Computed values

CrPt5P (P4/mmm), spins alternating (100) planes
functional: DFT-LDA
remark: doubtful: it includes the strain energy of another functional's geometry
energy relative to the ferromagnetic start: 117.3 meV per Cr atom